NiS(11-20) (R3m) grown on Nb3B4(001) (Immm)
functional: r²SCAN+rVV10
ideal work of separation (W_sep): 3.37 J m-2
minimum atom–atom distance between film and substrate: 2.22 Å
contact potential difference Φ(NiS) − Φ(Nb3B4): 1.64 eV

V3Sb(110) (Pm-3n) grown on CdSe(110) (F-43m)
functional: r²SCAN+rVV10
remark: this method failed a lab check: work of separation
ideal work of separation (W_sep): 2.75 J m-2

MgTiO3(01-12) (R-3) grown on NaMgF3(010) (Pnma)
functional: r²SCAN+rVV10
ideal work of separation (W_sep): 1.86 J m-2
minimum atom–atom distance between film and substrate: 2.00 Å
interface dipole (ID): -0.08 eV

Pnma TlAgTe(001) on F-43m InP(111)A, fit 2
functional: r²SCAN+rVV10
ideal work of separation (W_sep): 0.797 J m-2
minimum atom–atom distance between film and substrate: 2.45 Å
interface dipole (ID): -0.742 eV

MgI2(01-11) (P-3m1) grown on Ba2TiO4(001) (P21/c)
functional: r²SCAN+rVV10
ideal work of separation (W_sep): 0.821 J m-2
minimum atom–atom distance between film and substrate: 1.93 Å
interface dipole (ID): 2.49 eV

As2Se3(010) (P21/c) grown on CdZnTe2(112) (P-4m2) [zincblende (110)]
functional: r²SCAN+rVV10
ideal work of separation (W_sep): 0.27 J m-2
minimum atom–atom distance between film and substrate: 2.92 Å
interface dipole (ID): -0.32 eV

I4/mmm In(101) on I41/amd ZrSiO4(100)
functional: r²SCAN+rVV10
remark: this method failed a lab check: work of separation
ideal work of separation (W_sep): 0.54 J m-2

Ba2NF(01-12) (R-3m) grown on CuGaSe2(101) (I-42d)
functional: r²SCAN+rVV10
ideal work of separation (W_sep): 0.577 J m-2
minimum atom–atom distance between film and substrate: 3.21 Å

TiN(001) on Li3PO4(110) (lithiophosphate structure)
functional: r²SCAN+rVV10
remark: this method failed a lab check: a work of adhesion's change between two substrates
separation work: 0.780 J m-2
work of adhesion (limited to the metal's work of cohesion): 0.777 J m-2
equilibrium wetting angle θ_eq: 124 deg

Ba2OTe(001) (P4/nmm) grown on KI(100) (Fm-3m)
functional: r²SCAN+rVV10
ideal work of separation (W_sep): 0.419 J m-2
minimum atom–atom distance between film and substrate: 3.60 Å
interface dipole (ID): -0.0888 eV

Mo(110) (Im-3m) grown on MgCl2(0001) (P-3m1)
functional: r²SCAN+rVV10
remark: this method failed a lab check: work of separation
ideal work of separation (W_sep): 0.279 J m-2

LaOF(101) (P4/nmm) grown on BeS(111)A (F-43m), fit 3
functional: r²SCAN+rVV10
ideal work of separation (W_sep): 1.03 J m-2
minimum atom–atom distance between film and substrate: 1.60 Å
interface dipole (ID): -1.48 eV

P4/nmm SmSF(001) on P-4m2 InGaAs2(001) [zincblende (100)]
functional: r²SCAN+rVV10
ideal work of separation (W_sep): 0.32 J m-2
minimum atom–atom distance between film and substrate: 2.94 Å
interface dipole (ID): 0.61 eV

TiC(100) (Fm-3m) grown on Nb(100) (Im-3m)
functional: r²SCAN+rVV10
ideal work of separation (W_sep): 3.71 J m-2
minimum atom–atom distance between film and substrate: 2.23 Å
contact potential difference Φ(TiC) − Φ(Nb): 0.87 eV

film of Ir(001) on TiO2-terminated cubic perovskite-structured SrTiO3(001)
functional: r²SCAN+rVV10
remark: this method failed a lab check: a work of adhesion's change between two substrates
separation work: 1.96 J m-2
work of adhesion (limited to the metal's work of cohesion): 1.96 J m-2
equilibrium wetting angle θ_eq: 117 deg

Y2GeO5(20-1) (C2/c) grown on Si(110) (Fd-3m)
functional: r²SCAN+rVV10
ideal work of separation (W_sep): 1.50 J m-2
minimum atom–atom distance between film and substrate: 1.68 Å
interface dipole (ID): -1.95 eV

C2/c Ta6S(001) on Fm-3m Cu(110)
functional: r²SCAN+rVV10
ideal work of separation (W_sep): 4.44 J m-2
minimum atom–atom distance between film and substrate: 2.51 Å
contact potential difference Φ(Ta6S) − Φ(Cu): -0.828 eV

PbCl2(001) (Pnma) grown on Al2O3(01-12) (R-3c)
functional: r²SCAN+rVV10
ideal work of separation (W_sep): 0.608 J m-2
minimum atom–atom distance between film and substrate: 2.38 Å
interface dipole (ID): -0.308 eV

Sr2SnS4(100) (Ama2) grown on Zn2SiO4(11-20) (R-3)
functional: r²SCAN+rVV10
ideal work of separation (W_sep): 0.89 J m-2
minimum atom–atom distance between film and substrate: 2.30 Å
interface dipole (ID): -1.82 eV

P42/nmc ZrO2(001) on Pm-3m Mg3NF3(100)
functional: r²SCAN+rVV10
ideal work of separation (W_sep): 1.03 J m-2
minimum atom–atom distance between film and substrate: 2.01 Å
interface dipole (ID): 0.532 eV

ZrO2(210) (Pca21) grown on LaNbO4(010) (C2/c)
functional: r²SCAN+rVV10
ideal work of separation (W_sep): 1.65 J m-2
minimum atom–atom distance between film and substrate: 2.15 Å
interface dipole (ID): -0.00711 eV

SrPd5(0001) (P6/mmm) grown on AuSn4(010) (Ccce)
functional: r²SCAN+rVV10
ideal work of separation (W_sep): 2.97 J m-2
minimum atom–atom distance between film and substrate: 2.65 Å
contact potential difference Φ(SrPd5) − Φ(AuSn4): 0.71 eV

I4/mmm In(110) on Pmn21 WTe2(001)
functional: r²SCAN+rVV10
ideal work of separation (W_sep): 0.439 J m-2
minimum atom–atom distance between film and substrate: 3.12 Å
contact potential difference Φ(In) − Φ(WTe2): -0.537 eV

Ir(111) (Fm-3m) grown on GaS(0001) (P63/mmc)
functional: r²SCAN+rVV10
remark: this method failed a lab check: work of separation
ideal work of separation (W_sep): 0.79 J m-2

Im-3m Nb(110) on I-42d CuBS2(101)
functional: r²SCAN+rVV10
remark: this method failed a lab check: work of separation
ideal work of separation (W_sep): 2.72 J m-2

CaSnF6(01-12) (R-3) grown on InGa3N4(010) (Cm) [wurtzite (11-20)]
functional: r²SCAN+rVV10
ideal work of separation (W_sep): 1.60 J m-2
minimum atom–atom distance between film and substrate: 1.94 Å
interface dipole (ID): 0.35 eV

Ti(10-10) (P63/mmc) grown on LaCuOSe(101) (P4/nmm)
functional: r²SCAN+rVV10
remark: this method failed a lab check: work of separation
ideal work of separation (W_sep): 2.45 J m-2

Bi(0001) (R-3m) grown on ZnSb(001) (Pbca)
functional: r²SCAN+rVV10
remark: this method failed a lab check: work of separation
ideal work of separation (W_sep): 0.369 J m-2

Pnma Sr3SiO(010) on P42/nmc HfO2(001)
functional: r²SCAN+rVV10
ideal work of separation (W_sep): 1.34 J m-2
minimum atom–atom distance between film and substrate: 1.99 Å
interface dipole (ID): -1.25 eV

CaSe(100) (Fm-3m) grown on AuI(001) (P42/ncm)
functional: r²SCAN+rVV10
ideal work of separation (W_sep): 0.26 J m-2
minimum atom–atom distance between film and substrate: 3.54 Å
interface dipole (ID): 0.14 eV

Cu2HgSiTe4(110) (I-42m) grown on Pb2O3(10-1) (P21/c)
functional: r²SCAN+rVV10
ideal work of separation (W_sep): 0.71 J m-2
minimum atom–atom distance between film and substrate: 1.84 Å
interface dipole (ID): -0.20 eV

WSe2(0001) (P63/mmc) grown on BiO2(100) (C2/c)
functional: r²SCAN+rVV10
ideal work of separation (W_sep): 0.25 J m-2
minimum atom–atom distance between film and substrate: 3.47 Å
interface dipole (ID): 0.01 eV